| compound | space group | system | functional | remark | computed Eg [eV] |
|---|---|---|---|---|---|
| HgCdPb2S3Se | R3m | 2/2 superlattice | r2SCAN | - | 0.51 |
| CuScSe2 | R-3m | - | vdW-DF-cx | - | 0.92 |
| AuRbF6 | R-3m | - | HSE06 | doubtful: two programs disagree under PBEsol | 4.53 |
| MnSb2F8 | C2/m | - | r²SCAN+U+rVV10 | - | 4.19 |
| SrCsH2F | P4/mmm | - | HSE06 | - | 3.76 |
| Se2S | C2 | - | HSE06 | - | 2.04 |
| LaNiO4 | P-1 | -1% uniaxial strain along [001] | HSE06 | doubtful | 2.19 |
| OsI2F6 | P-1 | - | r²SCAN+rVV10 | - | 0.56 |